Calculated properties

Compound, Space group, Functional, Result
zirconium carbide (Zr3C2), "R-3c, rhombohedral", SevenNet-l3i5 (machine-learned potential), cell volume V (hexagonal axes) 471.9 Å³; number of atoms in the cell 30
Ir2Ni12CuAg intermetallic, "Cmmm, orthorhombic", r2SCAN meta-GGA, cell volume V 371.0 Å³; number of atoms in the cell 32
Pb3Si3N8, "R3, rhombohedral", PET-MAD-S 1.6 (machine-learned potential), cell volume V (hexagonal axes) 543.9 Å³; number of formula units Z 3
lanthanum zirconium platinum germanide (La2ZrPt4Ge3), "P-4m2, tetragonal", r2SCAN meta-GGA, cell volume V (Z = 1) 202.5 Å³
HfSn2S5Se, Cm, PET-OMAD-S+D3(BJ) (machine-learned potential), cell volume V 386.3 Å³; number of formula units Z 2
manganese titanium nitride (MnTi3N4), "Pm-3m, cubic", r2SCAN meta-GGA, cell volume V 75.52 Å³; number of formula units Z 1
CoNiAl intermetallic, "F-43m, cubic", DFT (PBEsol), cell volume V 159.6 Å³; number of atoms in the cell 12; volume per atom 13.30 Å³
CuAsSe, "Pbcn, orthorhombic", r2SCAN meta-GGA, cell volume V 1541 Å³; number of atoms in the cell 72